* VPt2Se6 in P-3m1: LDA unit cell volume (9 atoms) 177.6 Å³
* Na2V3O5(PO4)2 in Pccn: r²SCAN+U unit cell volume (80 atoms) 1019 Å³
* TlIn3ZrTe4 in P-1: PBEsol cell volume V 541.7 Å³, number of formula units Z 2
* HfPt6Sn in P4/mmm: r²SCAN unit cell volume 129.7 Å³, number of formula units Z 1, volume per atom 16.21 Å³
* Ca7Zr4ReO16 in P1: r²SCAN volume of the unit cell 371.3 Å³, number of atoms in the cell 28, volume per atom 13.26 Å³
* SrAg6Si2 in P4/mmm: HSE06 conventional cell volume 173.3 Å³, number of atoms in the cell 9
* Zn5S3SeTe in R3m: LDA volume of the conventional unit cell (hexagonal axes) 628.7 Å³, number of atoms in the cell 30
* tantalum pentoxide in Cmmm: PBE volume of the unit cell 197.8 Å³, number of formula units Z 2